r2SCAN+rVV10 gives Y2LiCsS4 in Cmcm an average Cs Bader charge of 0.78 e, an average Li Bader charge of 0.87 e, an average Y Bader charge of 2.04 e and an average S Bader charge of -1.43 e.